r²SCAN and r²SCAN+rVV10 predicts that BaSrCa2Sb2O in I4mm (remark: signs depend on the cell's orientation) has an ionic Pockels tensor component r13^ion of -2.08 pm/V, an ionic Pockels tensor component r51^ion of -0.62 pm/V and an ionic Pockels tensor component r33^ion of 1.67 pm/V.
r²SCAN and r²SCAN+rVV10 gives orthorhombic barium calcium zinc arsenide (BaCaZnAs2) in Cmc2_1 (remark: signs depend on the cell's orientation) an ionic Pockels tensor component r33^ion of 2.35 pm/V, an ionic Pockels tensor component r13^ion of -0.47 pm/V, an ionic Pockels tensor component r51^ion of -0.32 pm/V, an ionic Pockels tensor component r23^ion of -0.05 pm/V and an ionic Pockels tensor component r42^ion of -0.22 pm/V.
DFT-r2SCAN predicts that GaO in Imm2 (remark: signs depend on the cell's orientation) has an ionic Pockels tensor component r33^ion of 1.15 pm/V, an ionic Pockels tensor component r51^ion of 0.07 pm/V, an ionic Pockels tensor component r13^ion of 0.07 pm/V, an ionic Pockels tensor component r23^ion of 0.24 pm/V and an ionic Pockels tensor component r42^ion of -0.71 pm/V.
r²SCAN and r²SCAN+rVV10 gives BaAg2SnSe3S in P1 (remark: signs depend on the cell's orientation) an ionic Pockels tensor component r43^ion of 3.18 pm/V, an ionic Pockels tensor component r11^ion of -2.37 pm/V, an ionic Pockels tensor component r53^ion of 3.06 pm/V, an ionic Pockels tensor component r22^ion of -1.65 pm/V, an ionic Pockels tensor component r32^ion of 1.09 pm/V and an ionic Pockels tensor component r23^ion of -1.61 pm/V.